Calculated properties

formula & space group & functional & result \\
\hline
Ti-Ru-Al compound TiRu2Al5 & Cm & HSE12s & calculated energy gap 0.00 eV \\
Pmn21 Cu2ZnSiS4(010) on P-3m1 BaMg2Bi2(10-11) & - & r2SCAN+rVV10 & ideal work of separation (W_sep) 0.50 J m-2; closest atomic contact across the interface 2.62 angstrom; interface dipole potential 0.46 eV \\